formula  symmetry  theory  result
orthorhombic Mo2O4(P2O7)  Pnma  DFT-r2SCAN  shortest P–O distance 1.48 Å; shortest Mo–O distance 1.66 Å
CuCdBr4  P21/c  r2SCAN+U+rVV10  shortest Cu–Br distance 2.46 Å; shortest Cd–Br distance 2.72 Å
monoclinic ordered Hg0.5Cd0.5S  P21/m  r2SCAN+rVV10  shortest Hg–S distance 2.45 Å; shortest Cd–S distance 2.47 Å
monoclinic K3La2YSe6  C2/m  r2SCAN+rVV10  shortest Y–Se distance 2.90 Å; shortest La–Se distance 3.01 Å; shortest K–Se distance 3.28 Å
YbZnF4  P21/c  DFT-r2SCAN  shortest Zn–F distance 2.03 Å; shortest Yb–F distance 2.23 Å
tetragonal Sc5Mg4  I4/mmm  DFT-r2SCAN  minimum Mg–Mg interatomic distance 3.14 Å; minimum Sc–Sc interatomic distance 3.16 Å; shortest Sc–Mg distance 3.22 Å
monoclinic Ca2AgAu  P21/m  DFT-r2SCAN  shortest Ag–Au distance 2.87 Å; shortest Ca–Au distance 3.12 Å
trigonal SrMgAl2Ge2  P-3m1  DFT-r2SCAN  shortest Al–Ge distance 2.64 Å; shortest Mg–Al distance 2.87 Å; shortest Sr–Ge distance 3.32 Å
rhombohedral Na2TlYCl6  R-3  r2SCAN+rVV10  shortest Y–Cl distance 2.64 Å; shortest Na–Cl distance 2.73 Å; shortest Tl–Cl distance 3.15 Å
hexagonal Zr6ZnTe2  P-62m  DFT-r2SCAN  shortest Zr–Zn distance 2.69 Å; shortest Zr–Te distance 2.95 Å
tetragonal MgPdGa5  P4/mmm  DFT-r2SCAN  shortest Pd–Ga distance 2.60 Å; minimum Ga–Ga interatomic distance 2.73 Å; shortest Mg–Ga distance 2.84 Å
tetragonal Sc4Zr  I4/m  DFT-r2SCAN  minimum Sc–Sc interatomic distance 3.21 Å; shortest Sc–Zr distance 3.23 Å
monoclinic AgCu2F4  C2/c  DFT-r2SCAN  shortest Cu–F distance 1.95 Å; shortest Ag–F distance 2.51 Å
monoclinic ordered LiTe0.5S1.5  P21/c  DFT-r2SCAN  shortest Te–S distance 2.36 Å; shortest Li–S distance 2.52 Å
tetragonal CaFeSi3  I4mm  DFT-r2SCAN  shortest Fe–Si distance 2.26 Å; shortest Ca–Si distance 2.95 Å
trigonal SrInIrO6  P-31c  DFT-r2SCAN  shortest Ir–O distance 1.90 Å; shortest In–O distance 2.16 Å; shortest Sr–O distance 2.53 Å